Calculated properties

[MACE-MPA-0 (machine-learned potential)] Ca7Sb3O2 (I4/mmm): C44 = 27.25 GPa, polycrystalline Poisson's ratio ν (Hill average) = 0.206, polycrystalline longitudinal elastic wave velocity v_l = 4.558 km s⁻¹, aggregate shear-wave velocity V_S = 2.774 km s⁻¹, Debye temperature Θ_D from the average sound velocity = 311.1 K
[r²SCAN] skutterudite iridium triphosphide, (310) slab, terminated by P over 2 P, 2 P (out of 3 P) and 2 Ir, from the bulk band edges: CBM depth below vacuum = 4.18 eV
[HSE06] Ti3S4 (C2/m, monoclinic): largest unsigned sphere-projected magnetic moment among titanium sites = 1.04 μ_B
[r²SCAN+rVV10] AgMn2Te4 (Fd-3m): elastic tensor component C11 = 62.8 GPa, elastic tensor component C12 = 48.0 GPa, elastic tensor component C44 = 14.8 GPa
[r²SCAN+rVV10] AgMg2InS4 (Pmn2_1, orthorhombic), (120) slab: E_surf = 0.64 J/m^2
[HISS] TaAu (P4/mmm, tetragonal) (remark: without LO-TO splitting): highest-frequency Γ mode without LO–TO splitting = 148 cm-1
[r²SCAN+U] Li2GaVO4 (P-1, triclinic): Ga 4s orbital occupancy per atom = 0.5, occupied Ga 4s band center relative to the valence band maximum = -7.24 eV, Ga 4p orbital occupancy per atom = 0.7, occupied Ga 4p band center relative to the valence band maximum = -5.44 eV, V 3d orbital occupancy per atom = 3.1, occupied V 3d band center relative to the valence band maximum = -2.25 eV
[r²SCAN+rVV10] La3MgN (Pm-3m, cubic): L* = 80, a* (CIELAB colour) = -1, yellowness (b*) = 3, chroma C* = 3
[r²SCAN+rVV10] Im-3m Na(110) on I4/mcm Ta5Ge3(110), fit 3: work of separation (WoS) = 1.44 J/m^2, shortest film–substrate distance = 2.86 Å, contact potential V_c = -1.84 eV
[r²SCAN+U+rVV10] CrSn2F6 (P-1): atomic volume = 15.4 Å³/atom
[r²SCAN] CmSbO4 (P21/c): abs(m_s) on Cm (SOC) = 6.18 μ_B
[r²SCAN] Ta8W (I4/mmm, tetragonal): ħω_p (intraband, unscreened) = 6.85 eV, minimum Drude plasma frequency over polarization directions = 6.17 eV, energy of the lowest plasmon mode = 22.87 eV, quasi-static Q_LSPR (−ε_1/ε_2) at 633 nm = 0.22, solar absorptance of an opaque sample = 33 %, luminous transmittance of a 10 nm thick film = 37 %
[r²SCAN] CaBi2SnO8 (C2/m, monoclinic): crystallographic density D_x = 7.20 g/cm³, decomposition energy (negative if stable) = 56 meV/atom, cohesive energy = 4.27 eV per atom
[r²SCAN] BaPd2SnSb (P4/nmm): calculated band gap = 0.00 eV
[r²SCAN] Ca2Zn2In (C2/m, monoclinic): L* = 82, a* (CIELAB colour) = 0.00, yellowness (b*) = 6, chroma C* = 6
[r²SCAN+rVV10 with HSE06 band edges] tetragonal Pt2Si(112) contact on tetragonal AlInP2(112) [zincblende (110)] (remark: this method failed a lab check: a barrier's change between two metals on one substrate): n-type Schottky barrier = 0.99 eV, p-type Schottky barrier = 1.20 eV
[r²SCAN+rVV10] La3AuN (P4/mbm, tetragonal): real relative permittivity (n² − k²) at 633 nm = -3.9, Im(ε) at 633 nm = 13
[r²SCAN+rVV10] P2/c Lu2WO6(100) on Fd-3m Si(110), fit 3: work of separation (WoS) = 1.67 J/m^2, shortest film–substrate distance = 1.67 Å, potential step due to the interface dipole = -1.16 eV
[HSE06] LuCo2Ge2 (I4/mmm, tetragonal), -3% axial strain in the [001] direction: softest optical mode frequency at q = 0 (negative if unstable) = 116.1 cm-1
[HSE06 + spin-orbit coupling] Ga0.875Al0.125N/Al0.9375In0.0625N heterojunction grown on AlN(0001) (remark: this method failed a lab check: barrier for holes): VBO (Ga0.875Al0.125N − Al0.9375In0.0625N) = 0.579 eV
[r²SCAN+rVV10] La4AsTe7 (P-4m2): bulk modulus B = 61 GPa
[r²SCAN] SrCu2Be (R-3m, rhombohedral): atomic volume = 18.8 Å³/atom
[r²SCAN+rVV10] C24H30Cl2N6Pd (P-1, triclinic): principal component of the electric field gradient at the chlorine site = 18.3 ×10²¹ V/m², η_Q(Cl) = 0.23, abs(C_Q) for Cl = 36.2 MHz, highest zero-field quadrupole resonance frequency of the Cl nuclei = 18.2 MHz
[r²SCAN+rVV10] La2CuInSe4 (Cmcm, orthorhombic) (remark: has imaginary modes; without LO-TO splitting): highest-frequency Γ mode without LO–TO splitting = 206 cm-1
[mBEEF] MgZnP (C2/m, monoclinic): atomic volume = 18.4 Å³/atom
[r²SCAN] ordered Mg0.25Zn0.75S (Pm, monoclinic), neutral sulfur-site vacancy (V_S), Wyckoff position 1b (0.13, 0.5, 0.18), in the S-rich limit: defect formation enthalpy ΔH_f = 3.98 eV
[r²SCAN+U] Ca2CoAlO5 (P2_1/c, monoclinic): atomic volume = 11.8 Å³/atom
[r²SCAN+U] CaCuMg6O8 (P4/mmm, tetragonal): hull distance = 92 meV/atom, crystallographic density D_x = 3.92 g/cm³
[a learned potential] a-Si0.95Al0.05OxNy (N/(N+O) = 0.37): dens. = 2.639 g/cm³, number density (ρ_N) = 79.263 atoms/nm³, mean cation coordination number = 4.002
[r²SCAN] BaCu5AuP2 (P4/mmm): elastic tensor component C11 = 153 GPa, elastic tensor component C12 = 13.2 GPa, elastic tensor component C13 = 69.2 GPa, elastic tensor component C33 = 108 GPa, elastic tensor component C44 = 37.0 GPa, elastic tensor component C66 = 9.5 GPa
[HSE06] HfPd5 (Cmmm, orthorhombic), cell parameters taken from MoPd5: calculated band gap = 0.00 eV
[r²SCAN] Ti3Ru5B2 (P4/mbm): net magnetic moment μ = 0.00 μ_B/atom